compound  space group  system  functional  remark  result  measured
(100) double perovskite strontium nickel tungstate surface  I4/m, tetragonal  outermost layer O, subsurface O, from the bulk band edges  HSE06  -  surface ionization energy 7.1 eV  -
GaMn₂ZnO₆  P1, triclinic  -  r2SCAN+U  -  avg. Bader vol. (Zn) 9.0 Å3; avg. Bader vol. (Mn) 7.3 Å3; avg. Bader vol. (Ga) 7.1 Å3; avg. Bader vol. (O) 11.3 Å3  -
Cu₆Ca₅O₁₂  P2/c, monoclinic  -  r2SCAN  -  rate of change of the band gap with pressure 0.1 meV/GPa; theoretical bandgap volume deformation potential α_V -0.01 eV; theoretical volume deformation potential of the minimum direct band gap -0.10 eV; log-log slope of magnetic moment versus volume 0.03; bulk modulus of elasticity 109 GPa  -
RhFeTeO₆  P4₂nm, tetragonal  -  HSE06  -  optical permittivity ε_opt 5.64; refractive index (RI) 2.38; birefringence δ 0.223; reflectivity below the band gap 0.166; electronic polarizability α_e 14.2 Å³ per formula unit  -
Cu₂Fe₅V  I4/mmm, tetragonal  -  PBEsol+SOC  doubtful  total magnetic moment per atom 1.3 μ_B/atom  -
Sn₂Ga₂La₃  Immm, orthorhombic  -  r2SCAN  -  La 5d PDOS at E_F (states/eV/La atom) 0.74; La 4f PDOS at E_F (states/eV/La atom) 0.063; Ga 4s PDOS at E_F (states/eV/Ga atom) 0.023; Ga 4p PDOS at E_F (states/eV/Ga atom) 0.25; Sn 5s PDOS at E_F (states/eV/Sn atom) 0.013; Sn 5p PDOS at E_F (states/eV/Sn atom) 0.12  -
Hf3Ru2  I4/mmm  spin-orbit: if heavy  the Boltzmann equation for a metal (on r2SCAN's electron-phonon coupling, with PBEsol's spin-orbit correction)  -  phonon contribution to the electrical resistivity at 300 K 18.85 μΩ·cm; electrical resistivity due to phonon scattering at 300 K in the direction of highest conductivity (r²SCAN plus any spin-orbit coupling correction) 13.44 μΩ·cm; ρ_max/ρ_min over directions (r2SCAN, SOC-corrected where applicable) 7.17; r2SCAN electron mean free path at 300 K, including any spin-orbit correction 11.0 nm; electron transport relaxation time τ_tr at 300 K (Drude model, r2SCAN, incl. any SOC correction) 20.8 fs; electrical resistivity of a square nanowire 8 nm wide at 300 K (r2SCAN, with any SOC correction) 26.0 μΩ·cm  -
In₂AgIr₂Mg₅  P4/mbm, tetragonal  -  r2SCAN  -  nearest-neighbour Mg–Ir distance 2.65 Å; nearest-neighbour Ir–In distance 2.79 Å; nearest-neighbour Mg–Ag distance 2.96 Å  -
InPt₂Ba₅  Immm, orthorhombic  -  r2SCAN  -  interband part of Im ε(ω) at a photon energy of 3 eV 5.8; interband part of Im ε(ω) at a photon energy of 5 eV 4.3  -
Heusler AlRu₂Nb  -  Pb atom occupying a Nb lattice site (Pb_Nb), substituted fraction x = 1/8  r2SCAN+SOC  -  ΔE_sub 3.1 eV  -
Zn₉Cu₂Ca₃  Immm, orthorhombic  -  r2SCAN  -  bare conduction-electron plasma energy E_p 4.90 eV; lowest principal unscreened plasma frequency 4.44 eV; position of the lowest plasmon resonance 11.73 eV; −Re(ε)/Im(ε) at a wavelength of 633 nm 1.1; α_s (opaque sample) 26 %; light transmittance τ_v of a 10 nm layer 30 %  -
Ti₅CaO₁₁  Pnma, orthorhombic  -  r2SCAN  -  effective mass of electrons 4.20 m_0  -
Ca₆K₂Si₄O₁₅  P2/c, monoclinic  K-on-Ca antisite (K_Ca), 2e site at (0, 0.7, 0.25), most favorable growth conditions for the defect  r2SCAN with HSE06 band edges  further charges may be stable  formation energy in the 0 charge state with the Fermi level at the valence band maximum 1.14 eV; formation energy in the -1 charge state with the Fermi level at the valence band maximum 2.54 eV  -
CuAu2F12  C2/c  -  r2SCAN+U  -  magnetic moment at the Cu site 0.82 Bohr magnetons  -
crystalline PtTa on top of a-HfO₂  -  -  r2SCAN with HSE06 band edges  a learned potential made the glass; doubtful  p-type Schottky barrier 3.704 eV  -
Si/Ge on Ge(110)  -  -  HSE06 + spin-orbit coupling  -  conduction band step from Si to Ge 0.447 eV; valence band step from Ge to Si -0.576 eV; theoretical energy gap of Si 0.845 eV; theoretical energy gap of Ge 0.716 eV  the interface of Si with Ge: conduction band offset = 0.26 eV (in size, capacitance-voltage), valence band offset = 0.21 eV (in size, capacitance-voltage)
Ni₅CoMn₂  P4/mmm, tetragonal  Mo atom occupying a Mn lattice site (Mo_Mn) (next to 12 Ni), substituted fraction x = 1/8  r2SCAN  -  length of lattice vector a 3.582 Å; c-axis length 7.069 Å; mean dopant–neighbour distance over the 12 closest atoms 2.521 Å; ΔV_atom/V_atom 0.433 %  -
trigonal Ag₂F(10-10) on top of cubic Rb₂S(110)  -  -  r2SCAN+rVV10  this method failed a lab check: work of separation  work of interfacial separation 1.21 J/m²  -
CdH₁₀C₈O₁₂  P-1, triclinic  electron carriers  r2SCAN + spin-orbit coupling  -  Seebeck coefficient at 300 K and a carrier concentration of 1e+18 cm⁻³ -698 μV K⁻¹; Seebeck coefficient at 300 K and a carrier concentration of 1e+19 cm⁻³ -500 μV K⁻¹; Seebeck coefficient at 300 K and a carrier concentration of 1e+20 cm⁻³ -300 μV K⁻¹; Seebeck coefficient at 300 K and a carrier concentration of 1e+21 cm⁻³ -91 μV K⁻¹  -
lanthanum orthoferrite (LaFeO₃)  -  -  r2SCAN+U  -  m*_DOS (electrons) 13 m_0; electron effective density of states (Nc) at 300 K 1.2e+21 cm⁻³; energy distance to the next-lowest conduction band with the same spin orientation 0.00 eV; m_h* 1.2 m_0; valence-band density-of-states effective mass 1.6 m_0; VB effective density of states at 300 K 5e+19 cm⁻³  -
NpZnRbTe₃  Cmcm, orthorhombic  -  r2SCAN+rVV10  -  Np-site μ_spin magnitude (incl. SOC) 3.69 Bohr magnetons; total spin moment M_spin with spin–orbit coupling (SOC) 3.88 μB per formula unit  -
GaNb  I4₁/amd, tetragonal  -  PBEsol+DMFT  -  theoretical band-gap energy 0.0 eV  -
Co(0001)/single-layer α-In₂Se₃ (tetrahedral In down)  -  -  r2SCAN+rVV10  the sheet didn't stay whole  unrelaxed W_sep 2.12 J/m²; equilibrium interlayer distance d_eq 2.09 Å; contact work function 5.13 eV; vacuum level with the sheet relative to that without it 0.133 eV  -
OsPr₂LiO₆  P2₁/c, monoclinic  -  r2SCAN  -  effective mass of electrons 3.10 m_0  -